{"formula": "MgZn2O3", "sg": "P-3m1", "xc": "mBEEF", "unit-cell volume (Z = 1) [Å³]": 58.18, "volume per atom [Å³]": 9.697}
{"formula": "NiFeO2", "sg": "I41/amd", "xc": "r²SCAN+U", "unit cell volume [Å³]": 311.4, "number of formula units Z": 8}